Formula & Symmetry & Theory & Volume of the conventional unit cell (Z = 2) [Å³] \\
\hline
Ba3Fe3N5 & P-1, No. 2 & DFT (r2SCAN) & 372.0 \\